Computed values

formula	symmetry	case	theory	remark	result	measured
BaRhZn₂ intermetallic	Cmcm, No. 63	-	r²SCAN	-	imaginary part of the dielectric constant due to interband transitions at 3 eV 8.6; imaginary part of the dielectric constant due to interband transitions at 5 eV 4.2	-
manganese germanide MnGe	C2/m, No. 12	-	r²SCAN	-	elastic stiffness C11 135 GPa; elastic stiffness C12 36.5 GPa; elastic stiffness C13 26.8 GPa; elastic stiffness C22 113 GPa; elastic stiffness C23 49.8 GPa; elastic stiffness C33 179 GPa	-
BaZrSi3O9	P-6c2	-	HSE	-	computed minimum direct energy gap 6.58 eV; computed Eg (with SOC) 6.52 eV	-
strontium technetium fluoride SrTcF₆	R3̄, No. 148	-	r²SCAN	-	E_above_hull 0.0 meV atom⁻¹; cohesive energy 4.84 eV atom⁻¹; volumetric mass density 4.81 g/cc	-
titanium chromium nitride Ti₂CrN	R3̄m, No. 166	cell parameters taken from Zr₂CrN	HSE	-	computed Eg 0.00 eV	-
A15 GaNb₃	-	-	r²SCAN	-	computed Eg 0.00 eV	band gap 0 eV (A15, a metal, no gap)
CaO2	Pa-3	-	r²SCAN	-	volumetric mass density 2.994 g/cc; ⟨dNN⟩ 1.788 Å; cell parameter a 5.428 Å; mean distance between the calcium site and the 6 closest atoms 2.361 Å	CaO2 (I4/mmm): density 3.23 g/cm³
TlCu2TeCl8	P-1	-	r2SCAN+rVV10	-	magnitude of the spin contribution to the copper magnetic moment in the presence of SOC 0.33 μB; net spin magnetic moment including spin–orbit interaction 1.00 μB per formula unit	-
FeSi-type RuSi	P2₁3, No. 198	platinum atom occupying a ruthenium lattice site (Pt_Ru), 1 in every 16 substituted	GGA-PBEsol	doubtful: the moment doesn't fit the electron count, so bands are partly filled on this k-mesh	total magnetization of the cell 0.905 μB; maximum site-projected spin moment 0.089 μB	-
barium tantalum oxide BaTa₂O₆	Pbam, No. 55	-	r2SCANh	-	static relative permittivity 40.7	BaTa2O6 (phase not stated): static permittivity 22 (film, sputtered)
Cu₃Sn intermetallic	I4/mmm, No. 139	-	r²SCAN	-	heat of formation 0.07 eV atom⁻¹	Cu3Sn (ε): formation enthalpy -33 kJ/mol, or -0.085 eV/atom (298 K)
Si₇C	P4̄3m, No. 215	-	HSE06 with spin–orbit coupling	-	300 K conductivity-to-relaxation-time ratio (undoped) 0.026 ×10¹⁸ per Ω m s; 600 K conductivity-to-relaxation-time ratio (undoped) 0.53 ×10¹⁸ per Ω m s; 900 K conductivity-to-relaxation-time ratio (undoped) 1.9 ×10¹⁸ per Ω m s	-